* CuSn2Te3 in Immm: PET-OMat-S (machine-learned potential) unit cell volume (Z = 2) 336.7 Å³
* GePd4Si in P4/mmm: AM05 unit cell volume 93.47 Å³, number of formula units Z 1
* Ba2Sb2Te5 in Pnma: DFT (r2SCAN) unit cell volume 1379 Å³, number of formula units Z 4
* NiO5Sn2 in Pm: r2SCAN+U+rVV10 unit cell volume (16 atoms) 184.2 Å³
* Cd2N2Sr in P-3m1: LAK unit cell volume (5 atoms) 86.92 Å³
* Pb3SeTe2 in P-6m2: DFT-PBEsol unit cell volume 191.9 Å³, number of atoms in the cell 6
* AgIn5Rh4 in R-3m: DFT (r2SCAN) unit cell volume (hexagonal axes) 1585 Å³, number of atoms in the cell 90
* CaCo2Ge2 in I4/mmm: r2SCAN+rVV10 unit cell volume 157.4 Å³, number of atoms in the cell 10